First-principles data

| Crystal | Space group | Case | Theory | Remark | Result |
|---|---|---|---|---|---|
| La₂RhAg | R3m | - | r2SCAN | - | E_form -0.5 eV/atom |
| LaMg₂Ir | Cmcm | - | r2SCAN | - | modulus of rigidity 25.7 GPa; E-modulus 67.8 GPa; transverse contraction ratio 0.32; D_calc 6.86 g/cm³; bulk modulus B 61.9 GPa; elastic anisotropy (universal index) 1.6 |
| PbAcCuS₃ | P2₁/m | - | r2SCAN+rVV10 | - | DOS effective mass md* of the conduction band 1.5 m0; effective density of states in the conduction band at 300 K 4.8e+19 cm^-3; gap to the next-higher conduction band 0.16 eV; effective hole mass 3.0 m0; density of states effective mass of holes 3.2 m0; VB effective density of states at 300 K 1.5e+20 cm^-3 |
| La₃Rh₄Zn₇ | C2/m | - | r2SCAN | - | cell volume per atom 19 A^3/atom |
| Nb₄Al₂CN | P3̄m1 | bismuth atom occupying a niobium lattice site (next to 3 C), 1 out of 16 | LDA | doubtful: it includes the strain energy of another functional's geometry | substitution energy E_sub 5.6 eV |
| Cs₂P₂Se₆ | Immm | - | r2SCAN+rVV10 | - | cell volume per atom 32 A^3/atom |
| CaMn₃Cl₈ | R3̄m | - | r2SCAN+U+rVV10 | - | largest sphere-integrated spin magnetisation 4.51 μ_B |
| LaMg2SnSi | I4mm | - | r2SCAN | - | E_form -0.5 eV/atom |
| Ti3VZn2 | P4/mmm | - | r2SCAN | - | E_form -0.2 eV/atom |
| C₂H₁₀F₁₀N₂Np₂ | C2/c | (110) surface, half a plane of F termination above F | r2SCAN+rVV10 | - | change in distance of the outermost F atoms from the slab midplane on relaxation 1.08 Å |
| BaTbMn₂O₅ | P4/nmm | - | HSE06 | 4f moments left out | size of the largest magnetic moment inside any manganese atomic sphere 3.93 μ_B |
| AcSI | R3̄m | at 300 kelvin | r2SCAN+rVV10 | - | lattice thermal conductivity κL 2.9 W m⁻¹ K⁻¹; isotopically pure κph 2.9 W m⁻¹ K⁻¹; κL at 100 nm grain size 2.0 W m⁻¹ K⁻¹; lattice contribution to the thermal diffusivity 2.7 mm²/s; volumetric specific heat at constant volume 1.04 MJ/(m³ K); heat-capacity-weighted anharmonic phonon linewidth as a percentage of frequency 1.1 |
| Pd(001) on Pb-ended PbTiO3(100) (tetragonal perovskite structure) | - | - | r2SCAN+rVV10 with HSE06 band edges | - | φBn 1.67 eV |
| SrCaAs₂ | P6̄2m | - | r2SCAN+rVV10 | - | wavelength of the dip in reflectivity 460 nm; reflectance at the local minimum of the reflection spectrum 33 % |
| Yb₂IrIn₈ | P4/mmm | - | r2SCAN | - | density of electronic states at εF 0.37 per eV per atom |
| TlLuBeS3 | Cmcm | - | r2SCAN | - | Vzz at the Tl nucleus 4.20 ×10²¹ V/m²; asymmetry parameter η of the Tl EFG tensor 0.74; Vzz at the Lu nucleus 9.86 ×10²¹ V/m²; asymmetry parameter η of the Lu EFG tensor 0.27; magnitude of CQ(Lu) 832 MHz; highest zero-field quadrupole resonance frequency of the Lu nuclei 177 MHz |
| CdBe₂Se₃ | Fdd2 | interstitial hydrogen atom, in the growth environment that most promotes this defect | r2SCAN with HSE06 band edges | - | formation energy for EF in the middle of the band gap 2.15 eV |
| TaMoCoPt | Pmmm | - | PBEsol | - | bulk elastic modulus 274 GPa |
| Zn2GeSe4 | I-42m | - | G0W0@r2SCAN | - | calculated direct–fundamental quasiparticle gap difference (G₀W₀, electron–hole interaction neglected) 0.00 eV |
| CaLaS₂ | P4/mmm | - | r2SCAN | - | wavelength of the dip in reflectivity 440 nm; reflectance at the local minimum of the reflection spectrum 7 % |
| MgFeV(P₂O₇)₂ | P1 | - | r2SCAN+U | - | Vzz at the Mg nucleus -1.84 ×10²¹ V/m²; asymmetry parameter η of the Mg EFG tensor 0.83; magnitude of CQ(Mg) 8.87 MHz; highest zero-field quadrupole resonance frequency of the Mg nuclei 2.41 MHz; Vzz at the Fe nucleus -3.31 ×10²¹ V/m²; asymmetry parameter η of the Fe EFG tensor 0.58 |
| C2H6Zn | P21/c | - | HSE06+D3 | - | minimum distance from H to its nearest neighbors 1.092 Å; longest H–neighbour distance in the first coordination sphere 1.094 Å |
| Nb₁₀Ga₆N | P3̄1m | - | r2SCAN | metallic, and in good metals electrons carry most of the heat | Pugh ratio (K/G) 1.66; vl 6.32 km s⁻¹; transverse sound velocity 3.65 km s⁻¹; Debye sound velocity vD 4.05 km s⁻¹; θD 479 K; amorphous limit of the lattice thermal conductivity 1.2 W m⁻¹ K⁻¹ |
| Cu₄HfSe₄ | I4̄2m | - | r2SCAN | signs depend on the cell's orientation | r63 (ionic) -0.87 pm/V; r41 (ionic) -1.14 pm/V |
| RbBiTeSe | R3m | - | r2SCAN+rVV10 | - | distance to the convex hull 23 meV atom⁻¹; crystal binding energy relative to isolated atoms 2.94 eV/atom; D_calc 5.95 g/cm³; ΔHf (incl. SOC) -0.729 eV/atom |
| LaIn | Cmcm | - | r2SCAN | - | ħω_p 1.87 eV; RMS Fermi velocity 2.21 ×10⁵ m/s; ρ0 × λ 37.9 ×10⁻¹⁶ Ω m²; ħω_p,min 1.67 eV; ωp,max 1.97 eV; figure of merit ρλ along the optimal transport axis 30.8 ×10⁻¹⁶ Ω m² |
| Ag₂S₃ | C2/c | - | HSE06 | - | calculated minimum direct band gap 2.34 eV; calculated fundamental gap including spin–orbit effects 2.27 eV; D_calc 3.85 g/cm³; decomposition energy (negative if stable) 90 meV atom⁻¹ |
| ScZr5N6 | C2/m | - | r2SCAN with the coupling to phonons | - | Sommerfeld coefficient γ (r2SCAN, SOC-corrected where applicable) 13.51 mJ/(mol K²) |
| Cm2Br5 | P21/m | - | r2SCAN+rVV10 | - | E_form -2.0 eV/atom |
| Ga2Ge2O7 | P21/c | - | r2SCAN | - | cell volume per atom 12 A^3/atom |
| MgYSc | P4/nmm | (100) surface, 6.7 Å thick film | optB88-vdW | - | mean density of states in a window of roughly ±0.2 eV centred on EF 1.605 states/eV per atom |
| Eu3Mg5Ge5 | Pnma | - | r2SCAN | - | E_form -0.6 eV/atom |